First-principles data

r²SCAN gives MgAu2Sb (space group P4/mmm) an electric field gradient V_zz at Mg of -0.50 ×10²¹ V/m², an asymmetry parameter of the electric field gradient at Mg of 0.04, a magnitude of C_Q(Mg) of 2.42 MHz, a highest-frequency Mg NQR line of 0.727 MHz, an electric field gradient V_zz at Sb of -29.1 ×10²¹ V/m² and an asymmetry parameter of the electric field gradient at Sb of 0.03.
r²SCAN gives YTi2Co9 (space group R-3m, #166) an Y-4d N(E_F) per eV per Y atom of 0.65, a Ti-3d N(E_F) per eV per Ti atom of 0.94 and a Co-3d N(E_F) per eV per Co atom of 0.98.